DFT results

r2SCAN predicts that monoclinic Cd3V2O8 (cadmium orthovanadate) in C2/m has a unit-cell volume of 343.2 Å³ and a number of atoms in the cell of 26.

PBEsol gives tetragonal KBiHf2O6 in P4/mmm a unit-cell volume of 135.7 Å³ and a number of formula units Z of 1.

r2SCAN gives orthorhombic Ta (tantalum metal) in Pmma a unit-cell volume (12 atoms) of 217.7 Å³.

r2SCAN gives tetragonal Pb4ZnTeSe4 in I4/m a unit-cell volume (20 atoms) of 571.3 Å³ and a volume per atom of 28.56 Å³.